According to r2SCAN, orthorhombic Na2PdS2 (Cmc2_1) has a volume of the unit cell of 398.8 Å³ and a number of atoms in the cell of 20.
At the PBE level, rock-salt GaAs shows a volume of the unit cell of 158.3 Å³ and a number of atoms in the cell of 8.
According to HSE06, rhombohedral CaGeO3 (R-3) has a volume of the unit cell (hexagonal axes, 30 atoms) of 346.8 Å³ and a volume per atom of 11.56 Å³.
According to r2SCAN+rVV10, orthorhombic Sn2MoO4 (Pbam) has a volume of the unit cell of 422.2 Å³ and a number of atoms in the cell of 28.